First-principles data

r2SCAN with HSE06's shift run on amorphous Si₅₅N₂₂O₆H₁₇ (at.%, density 2.617 g/cm³) (remark: a learned potential made the glass; this method failed a lab check: refractive index) finished: index of refraction at 633 nm = 2.917
DFT (LDA) run on hexagonal hafnium diboride, Mn_{Hf}, 1 in 8 (remark: doubtful) finished: DOS spin polarization near E_F = 22.18 %